{"formula": "VAlB", "sg": "Cmcm", "xc": "r²SCAN, harmonic", "r²SCAN maximum phonon frequency ω_max [cm⁻¹]": 858, "r2SCAN frequency of the softest cell-doubling mode (imaginary shown as negative) [cm⁻¹]": 133, "upper edge divided by lower edge of the lowest-frequency gap in the r2SCAN phonon spectrum (set to 1 without a gap)": 1.08, "r2SCAN harmonic volumetric specific heat at 298 K [MJ/(m³·K)]": 2.795}
{"formula": "La₅Se₄I", "sg": "R3̄m", "xc": "r²SCAN, harmonic", "r²SCAN maximum phonon frequency ω_max [cm⁻¹]": 185, "r2SCAN frequency of the softest cell-doubling mode (imaginary shown as negative) [cm⁻¹]": 23, "ratio of the upper to the lower edge of the first phononic band gap (r2SCAN, 1 if gapless)": 1.247}
{"formula": "Mn10Ge3Si3", "sg": "P-62m", "xc": "r²SCAN, harmonic", "r²SCAN maximum phonon frequency ω_max [cm⁻¹]": 403, "r2SCAN frequency of the softest cell-doubling mode (imaginary shown as negative) [cm⁻¹]": 66, "upper edge divided by lower edge of the lowest-frequency gap in the r2SCAN phonon spectrum (set to 1 without a gap)": 1, "r2SCAN harmonic volumetric specific heat at 298 K [MJ/(m³·K)]": 2.81}